DFT results

At the r2SCAN meta-GGA level, the (100) surface of L21 Co₂TiGe (terminated by a half layer of Co over TiGe) shows a γ_surf of 2.68 J/m2.
According to r2SCAN meta-GGA, the (112̄0) surface of CsYMnBr₆ in #149 (7.0 Å thick film) has a γ_surf of 0.12 J/m2.
At the r2SCAN meta-GGA level, the (311̄) surface of ScTi₃N₃ in #8 shows a γ_surf of 1.60 J/m2.
According to r2SCAN meta-GGA, the (201) surface of YSc₂Zr₂N₅ in #12 has a γ_surf of 1.42 J/m2.
At the r2SCAN meta-GGA level, the (112̄) surface of Ti₄CO₅ in #12 shows a γ_surf of 1.03 J/m2.
According to r2SCAN meta-GGA, the (0001) surface of TiMo₂As₂S₂ in #194 has a γ_surf of 0.03 J/m2.
At the r2SCAN meta-GGA level, the (101̄1) surface of La₂CuAlO₆ in #155 (remark: may be polar) shows a γ_surf of 1.56 J/m2.
At the r2SCAN meta-GGA level, the (001) surface of Li₂EuSiS₄ in #121 shows a γ_surf of 0.61 J/m2.